PBEsol+DMFT gives orthorhombic CoMnSi (space group Pnma, no. 62) (under uniaxial strain of -2% in the [010] direction) a largest lasting moment of a d shell in the paramagnet of 2.862 μB and a largest instantaneous moment of a d shell of 3.175 μB.
PBEsol+DMFT predicts that tetragonal Cu<sub>4</sub>MnS<sub>5</sub> (space group I-4, no. 82) (+2% (001) biaxial strain, out-of-plane dimension fixed) has a largest lasting moment of a d shell in the paramagnet of 1.626 μB, a largest instantaneous moment of a d shell of 2.510 μB and a mass enhancement of the quasiparticles of 2.961.